crystal  symmetry  functional  magnetic moment per formula unit [μB]
YFe4Si  Cmmm  r²SCAN  0.00